HISS gives Zr3C (zirconium carbide) [C2/m] a conventional cell volume (8 atoms) of 153.5 Å³.

MS-PBEl predicts that VB4 (vanadium boride) [Immm] has a cell volume of 78.85 Å³ and a number of formula units Z of 2.

PBEsol gives MgGeN2 [R-3m] a unit cell volume (hexagonal axes, 12 atoms) of 164.6 Å³.

PBE gives VMn2SiB4 [Pmmm] a cell volume V of 67.52 Å³ and a number of atoms in the cell of 8.

r2SCAN predicts that KHgF (potassium mercury fluoride) [P4/nmm] has a volume of the unit cell of 145.8 Å³ and a number of atoms in the cell of 6.

r2SCAN gives KCrO3Cl [P21/c] a unit-cell volume of 454.8 Å³ and a number of atoms in the cell of 24.

LDA predicts that In2AlGaTe4 (indium aluminum gallium telluride) [Cm] has a cell volume V (16 atoms) of 464.5 Å³.

SevenNet-0 (machine-learned potential) predicts that Ge2Bi2Te5 [Cm] has a unit cell volume (18 atoms) of 606.0 Å³.

PBE+U predicts that NaMgVO4 (sodium magnesium vanadium oxide) [Cmcm] has a cell volume V (28 atoms) of 347.8 Å³ and a volume per atom of 12.42 Å³.

PET-MAD-S 1.6 (machine-learned potential) gives Mo2P3 (molybdenum phosphide) [Amm2] a unit cell volume (Z = 2) of 154.2 Å³ and a volume per atom of 15.42 Å³.

r2SCAN gives SrScCl5 (strontium scandium chloride) [C2/c] a unit cell volume of 840.6 Å³, a number of formula units Z of 4 and a volume per atom of 30.02 Å³.

r²SCAN+SOC predicts that CaAl2Ga4 intermetallic [I4/mmm] has a volume of the unit cell (14 atoms) of 261.1 Å³.

SevenNet-l3i5 (machine-learned potential) gives BaPtMnGa [Cm] a unit cell volume of 204.2 Å³ and a number of formula units Z of 2.

r²SCAN+D3(BJ) gives 2H-SnS2 [P-3m1] a unit cell volume of 68.86 Å³ and a number of formula units Z of 1.

PBE+D3(BJ) gives InAlP2 [Pmn21] a volume of the conventional unit cell of 181.3 Å³, a number of atoms in the cell of 8 and a volume per atom of 22.66 Å³.

HSE06 predicts that Y4InGaN2 (yttrium indium gallium nitride) [P-6m2] has a conventional cell volume of 163.6 Å³ and a number of formula units Z of 1.